First-principles data

## C10H8BrSb3O2 in P21/m, no. 11
r2SCAN+D3(BJ) results
conventional cell volume (Z = 2): 671.9 Å³

## ordered Mg0.5Zn0.5O in Cm, no. 8
SevenNet-0 (machine-learned potential) results
volume of the unit cell: 296.5 Å³
number of atoms in the cell: 24

## AuZnGa2 in Cmcm
PET-MAD-S 1.6 (machine-learned potential) results
volume of the unit cell (Z = 4): 279.9 Å³

## K3LiGe4 in Pnma
PBE+D3(BJ) results
unit-cell volume: 910.2 Å³
number of formula units Z: 4

## HfCu2TeSeS in C2/m, no. 12
DFT (r2SCAN) results
volume of the unit cell (24 atoms): 540.5 Å³

## Au3CaB in P4mm, no. 99
r2SCAN+rVV10 results
unit cell volume: 87.60 Å³
number of atoms in the cell: 5

## GaTb4SbS9 in Aea2, no. 41
vdW-DF2 results
cell volume V (Z = 8): 2903 Å³
volume per atom: 24.19 Å³

## SnCs3Sb3 in Cm, no. 8
MACE-MPA-0 (machine-learned potential) results
unit cell volume: 641.8 Å³
number of atoms in the cell: 14
volume per atom: 45.84 Å³

## TiSiC2 in R3m, no. 160
hybrid DFT (HSE06) results
unit cell volume (hexagonal axes): 278.3 Å³
number of formula units Z: 6

## BaMgGe in P4/nmm
hybrid DFT (HSE06) results
cell volume V (6 atoms): 173.4 Å³

## AlGa4InSb6 in P3m1, no. 156
SevenNet-l3i5 (machine-learned potential) results
cell volume (Z = 1): 372.9 Å³

## LaNiGe in I41md
HSE12s results
cell volume V (12 atoms): 253.2 Å³

## double perovskite Cs2NaMoCl6 in Fm-3m
hybrid DFT (HSE06) results
unit cell volume: 1168 Å³
number of atoms in the cell: 40

## Ge3Sb2O9 in P63/m, no. 176
HSE06+D3 results
cell volume: 412.2 Å³
number of atoms in the cell: 28

## Ni2P2O7 in C2/m
r2SCAN+U results
volume of the unit cell (Z = 2): 231.4 Å³

## AgPt2S3 in P-3m1, no. 164
B1WC results
volume of the conventional unit cell: 216.7 Å³
number of formula units Z: 2

## Cu6Ag in Immm, no. 71
EAM (force field) results
unit cell volume: 177.6 Å³
number of atoms in the cell: 14
volume per atom: 12.69 Å³

## Ti2Cr2O7 in P-1, no. 2
r2SCAN+U results
unit cell volume: 225.7 Å³
number of formula units Z: 2

## SnZrSSe3 in Cm, no. 8
rVV10 results
remark: doubtful: it relaxed to a cell whose proportions differ from the given one's by over 8%
volume of the unit cell: 311.0 Å³
number of formula units Z: 2

## Fe4V2YSi6 in Cmcm, no. 63
DFT (PBE) results
unit cell volume: 695.2 Å³
number of formula units Z: 4

## AlGa3 in Cm, no. 8
DFT (r2SCAN) results
unit cell volume: 154.4 Å³
number of formula units Z: 2

## ZnIn2SnN4 in I-4
PET-MAD-S 1.6+D3(BJ) (machine-learned potential) results
unit-cell volume: 230.0 Å³
number of atoms in the cell: 16
volume per atom: 14.37 Å³

## ReFeCa2O6 in P21/c, no. 14
PET-OMat-S (machine-learned potential) results
unit cell volume: 241.2 Å³
number of formula units Z: 2
volume per atom: 12.06 Å³

## BeMgPH in P3m1, no. 156
MACE-MPA-0 (machine-learned potential) results
volume of the unit cell: 48.86 Å³
number of formula units Z: 1